First-principles data

Formula; Symmetry; Functional; Result
Cu2HgSnTe4; #5; PBEsol; "conventional cell volume (Z = 2) 472.4 Å³; volume per atom 29.53 Å³"
double perovskite Ca2InO6Ta; -; r2SCAN; "unit cell volume 249.6 Å³; number of atoms in the cell 20"
δ-NTi; -; PBE; unit cell volume (8 atoms) 76.59 Å³
B3Os2; #194; r2SCAN; "unit-cell volume 95.60 Å³; number of atoms in the cell 10"
BeCdSeTe; #160; HSE06; "unit cell volume (hexagonal axes) 306.0 Å³; number of formula units Z 3"
Ir2Ta3V3; #155; r2SCAN; conventional cell volume (hexagonal axes, Z = 3) 366.5 Å³
O5V2; #43; r2SCAN; volume of the conventional unit cell (Z = 8) 1119 Å³
AgAl3; #123; PET-OMAD-S (machine-learned potential); volume of the conventional unit cell (4 atoms) 64.55 Å³